Task: estimate the DFT (r2SCAN) result for CaIrSi in P4/nmm, No. 129.
Answer: net moment per formula unit 0.00 μB

Task: estimate the rev-vdW-DF2 result for CrMnSe4 in C2/m, No. 12.
Answer: net moment per formula unit 5.18 μB

Q: What does DFT-PBEsol give for CdCrF6 in R-3?
A: The net moment per formula unit is 2.0 μB.

Q: What does DFT (r2SCAN) give for LiSSr in P4/nmm, No. 129?
A: The net moment per formula unit is 0.00 μB.